According to r2SCAN+rVV10, NiSr3O4 in Pm-3m, #221 (remark: not the ground state) has a net magnetic moment of 0.25 μB/atom. At the DFT (r2SCAN) level, Li7N2I in R3m, #160 shows a mean electron effective mass of 0.35 m_e. At the DFT (r2SCAN) level, Y2Nb2C3 in C2/m shows a density of 6.04 g/cm³, an energy above competing phases of 5 meV/atom, a cohesive energy of 6.85 eV/atom and a states at Fermi level of 0.42 per eV per atom. At the DFT (r2SCAN) level, Zr2ZnCaN4 in Cmcm, #63 (T = 300 K) shows a frequency below which heat is carried (50%) of 106 cm-1 and a frequency below which heat is carried (90%) of 341 cm-1. According to QSGW, zinc-blende magnesium selenide has a calculated smallest direct gap of 4.990 eV. As measured, it has a band gap of 4.0 eV (zincblende). According to PBEsol+SOC, AuBa in Pnma, #62 has an electron phonon coupling lambda of 0.30, a three lowest branches share of lambda of 20 %, a superconducting temperature of 0.00 K, a superconducting temperature anisotropic of 0.00 K, a Sommerfeld coefficient with phonon enhancement of 3.7 mJ/(K² mol of formula units) and a states of both spins at Fermi level of 0.60 per eV per atom. At the r2SCAN+rVV10 level, ZrGeSeS3 in Cmc2_1, #36 shows an elastic constant (C11) of 130 GPa, an elastic constant (C12) of 16.5 GPa, an elastic constant (C13) of 14.6 GPa, an elastic constant (C22) of 33.8 GPa, an elastic constant (C23) of 14.3 GPa and an elastic constant (C33) of 74.4 GPa. According to r2SCAN+rVV10+SOC, a neutral N interstitial in Ta5V5Si6 in Amm2 (32-atom cell, from the pure elements) (remark: doubtful: it includes the strain energy of another functional's geometry) has a formation energy of -3.55 eV. According to DFT (r2SCAN), ZnRh2Ni2 in C2/m, #12 has a field gradient Vzz (Ni) of -1.48 ×10²¹ V/m², a field gradient's asymmetry (Ni) of 0.72, a quadrupole coupling size (Ni) of 5.79 MHz, a highest NQR line (Ni) of 3.14 MHz, a field gradient Vzz (Rh) of -1.20 ×10²¹ V/m² and a field gradient's asymmetry (Rh) of 0.51. At the DFT (PBEsol) level, Al3Ni2Ru in P4/mmm, #123 shows a density of states within about 0.2 eV of the Fermi level of 0.383 states/eV per atom, a shear modulus (Hill average) of 102.0 GPa, a Young's modulus (Hill average) of 258.3 GPa, an elastic constant C11 of 275.1 GPa, an elastic constant C12 of 144.6 GPa and an elastic constant C13 of 124.3 GPa. According to r2SCAN+rVV10, PtSe4 in P2_1/c, #14 has a states at the Fermi level per eV per atom of its element (Pt 5d) of 0.25 and a states at the Fermi level per eV per atom of its element (Se 4p) of 0.18. At the r2SCAN+U level, MoNbFeO6 in P4_2nm, #102 shows a distance to the next valence band of its spin of 0.00 eV. According to r2SCAN+rVV10 shifted to the HSE06 gap, MnSrBaTe3 in Pnma, #62 has a refractive index at long wavelengths of 2.53, an electronic permittivity of 6.41, a refractive index at 589 nm of 2.80, a birefringence at long wavelengths of 0.028, a birefringence at 589 nm of 0.042 and an onset of direct absorption at 1 per μm of 2.44 eV. At the DFT (r2SCAN) level, a random alloy of Co1.5Cu0.5MnSn in Fm-3m shows a mixing energy of -5.4 meV/atom, an interaction parameter of -0.057 eV per shared site, a net spin moment of 1.37 μB/atom, a density of 8.88 g/cm³ and a volume above Vegard's law of 1.1 %. According to DFT (r2SCAN), NpK2F8 in I4/mmm, #139 has an energy above hull of 25 meV/atom, a cohesive energy of 4.40 eV/atom, a density of 3.65 g/cm³ and a formation energy with spin-orbit coupling of -3.232 eV/atom. At the DFT (PBEsol) level, Sn4InBa in Immm, #71 shows a density of states within about 0.2 eV of the Fermi level of 0.398 states/eV per atom. According to r2SCAN+rVV10, C12H18FeO6Sn in P-1 has a field gradient Vzz (Fe) of 14.8 ×10²¹ V/m², a field gradient's asymmetry (Fe) of 0.16, a field gradient Vzz (Sn) of -30.4 ×10²¹ V/m² and a field gradient's asymmetry (Sn) of 0.63. At the hybrid DFT (HSE06) level, CrIn3O6 in R-3, #148 shows a calculated band gap of 2.98 eV. According to DFT (r2SCAN), ZrAg2TeO6 in R-3, #148 (T = 600 K) has a lattice thermal conductivity of 2.2 W/(m K), an isotopically pure lattice thermal conductivity of 2.2 W/(m K), a lattice thermal conductivity in 100 nm grains of 2.0 W/(m K), a lattice thermal diffusivity of 0.69 mm²/s, an isochoric heat capacity of 3.16 MJ/(m³ K) and a heat capacity weighted anharmonic linewidth percent of frequency of 6.6. At the DFT (r2SCAN) level, AuRhMg2 in P4/mmm, #123 shows a bulk modulus of 111 GPa. At the r2SCAN+rVV10 level, the (10-11) PrKS2 surface in R-3m, #166 (a half-occupied layer of K termination above S, from the bulk band edges) (remark: 4f levels left out) shows a surface electron affinity of 2.37 eV. At the DFT (r2SCAN) level, AlAg5 in P4/mmm, #123 (at 1.5 gigapascals) shows a density of states within about 0.2 eV of the Fermi level of 0.270 states/eV per atom. According to MACE-MPA-0 (machine-learned potential), HfMg4Ge3O12 in P-1, #2 (remark: without LO-TO splitting) has a highest zone-center phonon frequency of 765 cm-1. At the DFT (r2SCAN) level, Bi2CrMoO6 in R3 shows a formation energy of -1.64 eV/atom.